DFT results

Compound & Symmetry & System & Functional & Remark & Result & lab value \\
\hline
TaRu2Zn & Fm-3m & - & r2SCAN & - & mean Bader charge (Ta) 1.36 e; mean Bader charge (Ru) -0.82 e; mean Bader charge (Zn) 0.27 e & - \\
R3m NiS(11-20) on I4/mmm Rb2CaH4(001) & - & - & r²SCAN+rVV10 & - & shortest distance across 1.49 Å; interface dipole 2.13 eV & - \\
Mn3FeB3C & Pm & +2.4% biaxial strain in the (001) plane & HISS & - & magnetic moment 1.38 μB/atom & - \\
indium oxybromide & Pmmn & temp. 600 K & r²SCAN+rVV10 & - & frequency below which heat is carried in 100 nm grains (50%) 82 cm-1; frequency below which heat is carried in 100 nm grains (90%) 370 cm-1 & - \\
zinc-blende cadmium(II) sulfide & - & - & r²SCAN+rVV10 & - & density 4.79 g/cm³; energy above competing phases -393 meV/atom; cohesive energy 2.99 eV/atom & density 4.82 g/cm³ (cubic); CdS (P63mc): cohesive energy 132 kcal/mol \\
amorphous Hf47Si28Zr25 oxide & - & - & r²SCAN+rVV10 & a learned potential made the glass & density 6.348 g/cm³; Young's modulus 116.186 GPa; mean coordination of the cations 5.630; mean bond length 2.012 Å; formation energy -3.460 eV/atom & - \\
C₆H₉N₃S₃ & P6₃/m & - & r²SCAN+SOC & - & valence spin splitting 0.00 meV; valence spin splitting coefficient α 0.00 eV Å; conduction spin splitting 0.00 meV; conduction spin splitting coefficient α 0.00 eV Å & - \\
AgInHfS4 & Imma & electrons & r²SCAN+SOC & The undoped crystal's own electrons and holes change the coefficient by 10 μV/K or more up to 10¹⁸ per cm³ at 900 K, and the second set's often at heavier doping and lower temperature too. Those values hang on the gap, and on giving electrons and holes the same relaxation time. r2SCAN usually makes a gap too narrow. HSE06 gives these bands a gap of 1.55 eV & Seebeck coefficient at 900 K (doping 1e+18 per cm³) -510 μV/K; Seebeck coefficient at 900 K (doping 1e+19 per cm³) -350 μV/K; Seebeck coefficient at 900 K (doping 1e+20 per cm³) -181 μV/K; Seebeck coefficient at 900 K (doping 1e+21 per cm³) -100 μV/K & - \\